Simulation summary

a hydrogen-like model (on r2SCAN's band mass) predicts that the Cd interstitial in PbS2 (space group #140) (remark: a hydrogen-like estimate) has an EC − ED of 0.00 eV and a deepest defect energy level (above the VBM or below the CBM, whichever is closer) of 0.00 eV. GFN1-xTB (tight binding) gives W2S3Se (space group #160) (R3m configuration, 15% heteroatomic pairs) (remark: doubtful: it includes the strain energy of another functional's geometry) an energy relative to the R3m ordering with 20% unlike pairs of -9.683 meV per atom. r2SCAN+U gives Ti2MgO4 (space group #88) a Néel temperature TN of 30 K, a magnetic transition temperature (MFA) of 67 K, a TCW of -16 K, a magnon energy bandwidth of 48 meV, a highest magnon speed of 8.6 km s⁻¹ and a min. magnon speed of 6.9 km s⁻¹. DFT (r2SCAN) predicts that the (10-13) IrLiAsP surface (space group #186) has a surface energy per unit area of 0.98 J/m². hybrid DFT (HSE06) predicts that the (100) AlAu2Ti5 surface (space group #139) (film thickness 4.0 Å) (remark: doubtful: it includes the strain energy of another functional's geometry) has a surface energy per unit area of 1.82 J/m². r2SCAN+U predicts that WLuO5 (space group #15) (element: O, face: (1 0 0)) has an energy to create one oxygen vacancy on a crystal facet of -0.73 eV. DFT (r2SCAN) predicts that Hf3Ca2S8 (space group #12) has a specific heat at constant volume at 298 K of 0.339 J/(g K). DFT (LDA) predicts that the (001) BiIrSe surface (space group #198) (film thickness 12.6 Å) (remark: doubtful: it includes the strain energy of another functional's geometry) has a surface energy per unit area of 1.17 J/m². r2SCAN+U+rVV10 predicts that CrNH3F3 (space group #39) has a N NQCC (absolute value) of 2.06 MHz and a position of the highest-frequency peak in the nitrogen NQR spectrum of 1.55 MHz. r2SCAN+U shifted to the HSE06 gap gives Y2AlCrO6 (space group P21/c) an absorption threshold for vertical transitions at α = 1 μm⁻¹ of 5.32 eV, a calculated absorption onset energy minus bandgap of 0.21 eV, an absorption threshold for vertical transitions at α = 10 μm⁻¹ of 6.61 eV, an α_dir(589 nm) of 0.00 per μm and a limiting efficiency of a 0.5-micrometre-thick solar cell based on the direct absorption spectrum of 0.0 %. r2SCAN+rVV10 predicts that Ta2SeS3 (space group #187) has a density of states at the Fermi level with spin-orbit coupling of 0.61 per eV per atom. PBEsol+SOC predicts that Cr3Si-type PtNb3 has a phonon cutoff energy of 36 meV. r2SCAN+SOC predicts that Al2Ir3Mo (space group #123) has a calculated band gap of 0.00 eV. r2SCAN+rVV10 predicts that bcc Na(111) on C40 TaGe2(0001), fit 3 has a W_sep of 1.04 J/m², a shortest interatomic distance across the interface of 2.85 angstrom and a ΔΦ (Na relative to TaGe2) of -1.87 eV. In experiments on Co2S3 (phase not stated), the formation enthalpy is -51 kcal/mol, or -0.442 eV/atom (298 K). DFT (r2SCAN) predicts that Co2S3 (space group #163) has a formation enthalpy of -0.46 eV per atom. rVV10 gives Pt2S3Te (space group #156) a formation enthalpy of -0.38 eV per atom. r2SCAN+rVV10 predicts that As7Te7Cl6F (space group #146) has a volumetric mass density of 4.87 g/cc, an energy relative to the most stable decomposition products of 36 meV per atom and a cohesive energy Ec of 2.73 eV per atom. HSE06+SOC gives the Ga0.875In0.125As–In0.3125Al0.0625Ga0.625As0.75P0.25 heterointerface, strained to GaAs (001) a conduction-band edge of In0.3125Al0.0625Ga0.625As0.75P0.25 above that of Ga0.875In0.125As of 0.0898 eV, a valence-band edge of Ga0.875In0.125As above that of In0.3125Al0.0625Ga0.625As0.75P0.25 of 0.0976 eV, a calculated band gap of Ga0.875In0.125As of 1.09 eV and a calculated band gap of In0.3125Al0.0625Ga0.625As0.75P0.25 of 1.28 eV. DFT (r2SCAN) gives GaIn7Sr2 (space group #115) a calculated band gap of 0.00 eV. DFT (r2SCAN) gives a neutral In vacancy in AlInTe2 (space group #140) a ΔM_tot per vacancy of 0.00 μ_B. DFT (r2SCAN) predicts that half-Heusler PdScSb (space group #216) has a mean atomic volume of 21.3 A^3/atom. r2SCAN+rVV10 gives TaBSe (space group #166) an optical absorption per unit volume of a small spherical particle in water between 400 and 700 nm of 11 μm²/μm³ and an optical absorption per unit volume of a small spherical particle in water between 700 and 1350 nm of 4.8 μm²/μm³. BEEF-vdW predicts that Au5Pt (space group #189) has a mean atomic volume of 18.2 A^3/atom. DFT-PBEsol predicts that SnCa2O4 (space group #55) has a softest optical mode frequency at q = 0 (negative if unstable) of 103.9 cm-1. DFT-PBEsol gives HgBaKSb (space group #215) a mean atomic volume of 34.6 A^3/atom. r2SCAN+rVV10 gives orthorhombic LaRh(010) on tetragonal Ni3P(110) a W_sep of 2.40 J/m², a shortest interatomic distance across the interface of 2.39 angstrom and a ΔΦ (LaRh relative to Ni3P) of -2.05 eV. r2SCAN+U gives TiSc2FeO6 (space group #1) a me* of 7.90 m_e. r2SCAN+rVV10 predicts that InSrAs (space group #62) has an average on-site IFC (Sr) of 55 N/m, an average on-site IFC (In) of 106 N/m and an average on-site IFC (As) of 88 N/m. PET-MAD-S 1.6 (machine-learned potential) gives LaIrCu (space group Imma) a mean atomic volume of 18.2 A^3/atom. hybrid DFT (HSE06) gives Rb5H3Cl2 (space group C2/m) a calculated band gap of 4.16 eV. DFT (r2SCAN) gives RuV5 (space group #65) (+0.75% (100) biaxial strain) a softest optical mode frequency at q = 0 (negative if unstable) of 210.8 cm-1. DFT (r2SCAN) predicts that InAl3N2P2 (space group P3m1) has a softest optical mode frequency at q = 0 (negative if unstable) of 55.60 cm-1.